A (100) film of KNa2VSe4 (thickness: approx. 11 Å, indexing: ordered cell, substitution: Te for outermost Se) was studied in HSE06, where its calculated smallest direct gap equals 1.501 eV.
Rb4SrU3O12 (Im-3m) was studied in r²SCAN shifted to the HSE06 gap with spin–orbit coupling, where its onset of direct absorption at 10 per μm equals 4.14 eV, its direct absorption at 589 nm equals 0.00 per μm and its efficiency of an ideal solar cell 0.5 μm thick by direct absorption equals 1.2 %.